BAM (AlMgB14) / r2SCAN / formation enthalpy -0.10 eV per atom
NaScMo2O8 in P-3m1 / r²SCAN + spin-orbit coupling / magnitude of the valence-band spin splitting 0.00 meV / valence-band spin-splitting constant 0.00 eV Å / spin splitting of the conduction band 0.00 meV / CB spin-splitting coefficient α 0.00 eV Å
monoclinic Sc8Se3S4 in C2/m / r2SCAN / CIELAB lightness L* 79 / redness (a*) -2 / colour coordinate b* 24 / CIELAB chroma 24
tetragonal AmOCl in P4/nmm / r2SCAN / bulk-to-shear modulus ratio 2.05 / longitudinal sound velocity 3.78 km/s / shear sound velocity 2.06 km/s / Debye velocity 2.29 km/s / Debye temperature TD 259 K / minimum lattice contribution to the thermal conductivity 0.63 W/(m K)
ThB4O8 in C2/c, at 600 K / r2SCAN / cubic-to-harmonic force ratio in percent at classical thermal displacements 14 / percentage contribution of four-phonon processes to the scattering of heat-carrying phonons 6 / tunnelling contribution as a percentage of thermal conductivity 16
tetragonal BiPd4BaP2 in P4/mmm / r2SCAN / electronic density of states at the Fermi level N(EF) 0.56 per eV per atom
tetragonal Cu6Sr2P5 in I4/mmm / isotropic Eliashberg theory in r²SCAN / superconducting Tc within the isotropic approximation to Eliashberg theory 0.1 K
hexagonal Th7Te12 in P-6 / r²SCAN+rVV10 (remark: metallic, and in good metals electrons carry most of the heat) / bulk-to-shear modulus ratio 2.21 / longitudinal sound velocity 3.69 km/s / shear sound velocity 1.96 km/s / Debye velocity 2.19 km/s / Debye temperature TD 207 K / minimum lattice contribution to the thermal conductivity 0.43 W/(m K)
Ca3YRhO6 in R-3c / r2SCAN / vibrational free energy F_vib at T = 50 K 58 meV per atom / vibrational free energy F_vib at T = 100 K 57 meV per atom / vibrational free energy F_vib at T = 200 K 47 meV per atom / vibrational free energy F_vib at T = 298 K 30 meV per atom / vibrational free energy F_vib at T = 600 K -61 meV per atom / vibrational free energy F_vib at T = 1000 K -239 meV per atom
monoclinic NbTa2Te6 in C2/m / r²SCAN+rVV10 / ε2^inter(0.5 eV) 34 / ε2^inter(0.75 eV) 19 / ε2^inter(1 eV) 11 / ε2^inter(1.25 eV) 7.9 / ε2^inter(1.5 eV) 8.0 / ε2^inter(2 eV) 12
O3-RhNaO2, native Na interstitial (Na_{i}), under the most favorable growth conditions for the defect / r²SCAN with HSE06 band edges (remark: further charges may be stable) / charge-state +1 formation energy (EF at the VB maximum) 1.92 eV / charge-state 0 formation energy (EF at the VB maximum) 4.19 eV
monoclinic IrAgRbF6 in C2 / r2SCAN / density of states effective mass for electrons 22 m₀ / effective density of states at the conduction band edge at 300 K 2.5e+21 cm^-3 / energy offset of the next same-spin conduction band 2.61 eV / separation between the spin-up and spin-down conduction band minima 2.57 eV / effective mass of holes 32 m₀ / hole DOS effective mass 19 m₀
HfO2 in Pca21, Mg on Hf's site next to Zr on Hf's site / r2SCAN / charge-state transition level (0/2-) referenced to the VBM 0.51 eV
orthorhombic AuPdRuV in Pmmm / r2SCAN (remark: doubtful) / minimum optical phonon frequency ω_min at the Γ point (imaginary modes negative) 102.0 1/cm
beta-SbO2 in C2/c, C on O's site, site 8f at 0.19 0.45 0.68 / r²SCAN with HSE06 band edges / charge-state transition level (0/1-) referenced to the VBM 1.69 eV / charge-state transition level (0/1-) under the CBM 1.82 eV / charge-state transition level (1-/2-) referenced to the VBM 2.37 eV / charge-state transition level (1-/2-) under the CBM 1.14 eV
monoclinic CuPr4Br5 in C2/m / r²SCAN+rVV10 / ε2^inter(0.5 eV) 27 / ε2^inter(0.75 eV) 17 / ε2^inter(1 eV) 7.5 / ε2^inter(1.25 eV) 4.4 / ε2^inter(1.5 eV) 3.7 / ε2^inter(2 eV) 3.2